Simulation summary

We ran r2SCAN+rVV10 shifted to the HSE06 gap on trigonal BaPb₂Br₆ (P3̄1m) and found that its direct absorption edge (α = 1 μm⁻¹) is 4.42 eV, its calculated absorption threshold measured from the band-gap energy is 0.35 eV, its direct absorption edge (α = 10 μm⁻¹) is 4.68 eV, its direct optical absorption coefficient α at λ = 589 nm is 0.00 per μm and its limiting efficiency of a 0.5-micrometre-thick solar cell based on the direct absorption spectrum is 0.0 %.
We ran r2SCAN meta-GGA on tetragonal DyCoGa₅ (P4/mmm) and found that its dysprosium 5d density of states at the Fermi energy per eV per dysprosium atom is 0.28, its cobalt 3d density of states at the Fermi energy per eV per cobalt atom is 0.50, its gallium 4s density of states at the Fermi energy per eV per gallium atom is 0.030 and its gallium 4p density of states at the Fermi energy per eV per gallium atom is 0.16.
We ran r2SCAN meta-GGA on skutterudite Sn3Ir2Se3 (R-3) (at 600 K) and found that its median MFP of heat-carrying phonons is 81 nm, its thermal-conductivity-weighted median phonon group velocity is 2.4 km s⁻¹ and its median relaxation time of heat-carrying phonons is 32 ps.
We ran OFR2 on tetragonal YLuCr₂O₈ (I4̄m2) (alternating spin-up and spin-down (001) planes) and found that its density of states within about 0.4 eV of the Fermi energy is 0.419 states/eV per atom and its maximum atom-resolved spin moment is 0.862 μ_B.
When triclinic Cd₂Hg₄Se₃S₃ (P1) is calculated with r2SCAN meta-GGA, the mean atomic volume is 28 Å³/atom.
When monoclinic CaPdScO₄ (C2/c) is calculated with r2SCAN meta-GGA, the Pugh ratio (K/G) is 2.31, the P-wave velocity VP is 6.36 km s⁻¹, the transverse speed of sound is 3.33 km s⁻¹, the average speed of sound is 3.72 km s⁻¹, the Debye temperature (ΘD) is 476 K and the κph,min is 1.3 W/m·K.
We ran r2SCAN+SOC on mobile holes (h⁺) in orthorhombic RuC₄O₄ (ruthenium tetracarbonyl) (Ibam) and found that its peak τ-scaled power factor σS²/τ at room temperature is 12 ×10¹⁰ W/(m K² s), its peak τ-scaled power factor σS²/τ at 600 K is 21 ×10¹⁰ W/(m K² s) and its peak τ-scaled power factor σS²/τ at 900 K is 28 ×10¹⁰ W/(m K² s).
We ran DFT (PBEsol) on RbCdInBr6 (P312) and found that its GH is 5.16 GPa, its Hill-averaged Young's modulus is 13.73 GPa, its elastic modulus C11 is 28.50 GPa, its elastic modulus C12 is 14.68 GPa and its elastic modulus C13 is 9.74 GPa.
When a (110)-oriented surface of orthorhombic LiFeO₂ (lithium iron dioxide) (Pnma) is calculated with r2SCAN meta-GGA, the surface energy σ is 1.1 J/m².
We ran r2SCAN meta-GGA on Pb2B2S5 (P41212) and found that its energy above the convex hull is 0.0 meV per atom, its atomization energy per atom is 4.25 eV/atom, its volumetric mass density is 5.37 g/cc and its spin-orbit-corrected formation energy per atom is -0.551 eV/atom. When Pb2B2S5 (monoclinic) is measured, the density is 5.75 g/cm³ (X-ray density).
When the aluminum–nitrogen complex (Al(Zn)–N(O)) in monoclinic InGaZnO₄ (indium gallium zinc oxide) (P2/m) (ordered alloy structure) is calculated with PBE0 (remark: Al_Zn–N_O(+5) has rearranged away from the named sites; Al_Zn–N_O(+5) may not be converged; the host may rearrange around Al_Zn–N_O(+5)), the (+5/+1) CTL above the VBM is 0.95 eV.
When hexagonal Zr₆TiSb₂ (P6̄2m) is calculated with r2SCAN meta-GGA, the density of states at the Fermi level is 0.50 per eV per atom.